Simulation summary

B-doped diamond (C) with a dopant concentration of 10^17.65 cm⁻³, annealed at 575 °C after growth at 1700 °C and a hydrogen pressure of 10^−3 bar | VASP (PBEsol with hybrid band edges) (remark: hydrogen from H2 or its compound with the anion, whichever gives it the lower chemical potential) | log10 of the holes per cm³ 15.39 | log10 of the solubility per cm³ 19.76 | supersaturation -1.51 eV
SnSe containing 10^19.08 Na atoms/cm³, grown at 310 °C and anion richness 1 (0 = anion-poor, 1 = anion-rich) | Our DFT code (r2SCAN) | log10 of the holes per cm³ 19.47 | acceptor level 0.00104 eV | supersaturation -0.184 eV
WSe₂ containing 10^20.3 Nb atoms/cm³, grown at 1100 °C and anion richness 0.8 (0 = anion-poor, 1 = anion-rich) | Our DFT code (r2SCAN) | log10 of the holes per cm³ 20.30 | acceptor level 0.0823 eV | supersaturation -0.465 eV